When Sn2Si2Ge (R3m, rhombohedral) is calculated with GFN1-xTB (tight binding), the unit-cell volume (hexagonal axes) is 795.6 Å³ and the number of formula units Z is 6.
We ran AM05+U on MgMnSe2 (P-4m2, tetragonal) and found that its unit-cell volume is 105.1 Å³ and its number of atoms in the cell is 4.
When GdSF (P4/nmm, tetragonal) is calculated with r2SCAN, the unit-cell volume (Z = 2) is 100.7 Å³.
When filled skutterudite ThRu4P12 is calculated with r2SCAN, the unit-cell volume (34 atoms) is 526.3 Å³.
When LiTaF6 (R-3, rhombohedral) is calculated with r2SCAN, the unit-cell volume (hexagonal axes, Z = 3) is 319.4 Å³.
When Al7P3AsSb3 (Imm2, orthorhombic) is calculated with PET-OMAD-S (machine-learned potential), the unit-cell volume (28 atoms) is 534.4 Å³ and the volume per atom is 19.08 Å³.
We ran r2SCAN on Heusler Co2VSi and found that its unit-cell volume (Z = 4) is 178.6 Å³.
When Al2CrSe4 (P42/mnm, tetragonal) is calculated with r2SCAN, the unit-cell volume is 365.1 Å³ and the number of atoms in the cell is 14.
When RuRh2In (Fm-3m, cubic) is calculated with PBEsol, the unit-cell volume (16 atoms) is 243.9 Å³.
We ran PBEsol on TiSb2 (I4/mmm, tetragonal) and found that its unit-cell volume (6 atoms) is 124.2 Å³ and its volume per atom is 20.70 Å³.
When TlMnIO6 (P312, trigonal) is calculated with r2SCAN, the unit-cell volume (9 atoms) is 138.5 Å³.
When Pt4CoNi3Ga4 (P-1, triclinic) is calculated with r2SCAN, the unit-cell volume (12 atoms) is 160.3 Å³.
When LaCeN2I (P21/m, monoclinic) is calculated with r2SCAN+rVV10, the unit-cell volume (Z = 2) is 245.1 Å³.
When Y2Sc3Al2N7 (R3m, rhombohedral) is calculated with PET-OMAD-S+D3(BJ) (machine-learned potential), the unit-cell volume (hexagonal axes) is 459.3 Å³ and the number of formula units Z is 3.
We ran LDA on xenotime-type ScPO4 and found that its unit-cell volume (Z = 4) is 243.2 Å³ and its volume per atom is 10.13 Å³.
We ran PBE on GeSi7 (P-43m, cubic) and found that its unit-cell volume is 167.1 Å³ and its number of formula units Z is 1.
We ran PET-OMat-S (machine-learned potential) on ordered Cd0.5Zn0.5S (P-4m2, tetragonal) and found that its unit-cell volume is 92.09 Å³ and its number of atoms in the cell is 4.
We ran r2SCAN on TiO (F-43m, cubic) and found that its unit-cell volume is 98.61 Å³ and its number of atoms in the cell is 8.
We ran r2SCAN on CrNi2Ga2 (C2/m, monoclinic) and found that its unit-cell volume is 2152 Å³ and its number of atoms in the cell is 160.
We ran r2SCAN on Cu6ZnSi (P-6m2, hexagonal) and found that its unit-cell volume is 93.76 Å³, its number of atoms in the cell is 8 and its volume per atom is 11.72 Å³.
When tetragonal Ru2Ge3 is calculated with r2SCAN, the unit-cell volume (20 atoms) is 305.2 Å³.
When MgNi14Ir (Amm2, orthorhombic) is calculated with r2SCAN, the unit-cell volume is 355.5 Å³, the number of atoms in the cell is 32 and the volume per atom is 11.11 Å³.
We ran LAK on Mg4HgO5 (I4/m) and found that its unit-cell volume is 213.8 Å³ and its number of atoms in the cell is 20.
We ran PET-OMat-S (machine-learned potential) on NbMoCo6 (P-6m2, hexagonal) and found that its unit-cell volume (Z = 1) is 94.05 Å³.
When Pd3Au (I4/mmm) is calculated with HISS (remark: doubtful: it relaxed to a cell whose proportions differ from the given one's by over 8%), the unit-cell volume (8 atoms) is 124.7 Å³ and the volume per atom is 15.58 Å³.
When Mn2CuCoSe4 (P-42m, tetragonal) is calculated with MACE-MPA-0 (machine-learned potential), the unit-cell volume is 183.0 Å³, the number of atoms in the cell is 8 and the volume per atom is 22.88 Å³.
When AgCu2Se2 (Pmma, orthorhombic) is calculated with r2SCAN, the unit-cell volume is 190.8 Å³, the number of atoms in the cell is 10 and the volume per atom is 19.08 Å³.
We ran r2SCAN+U on Ba3LaMo3O12 (P-1, triclinic) and found that its unit-cell volume is 527.8 Å³ and its number of formula units Z is 2.
We ran PBE on V2FeB2 (Pmc21, orthorhombic) and found that its unit-cell volume is 94.20 Å³ and its number of atoms in the cell is 10.
When cubic PbTiO3 (Pm-3m, cubic) is calculated with PBEsol, the unit-cell volume is 60.45 Å³ and the number of formula units Z is 1.
When ordered Sn0.5Ge0.5 (P63mc, hexagonal) is calculated with r2SCAN, the unit-cell volume is 115.0 Å³ and the number of atoms in the cell is 4.
When S2N2 (P21/c, monoclinic) is calculated with r2SCAN, the unit-cell volume is 141.3 Å³, the number of formula units Z is 2 and the volume per atom is 17.66 Å³.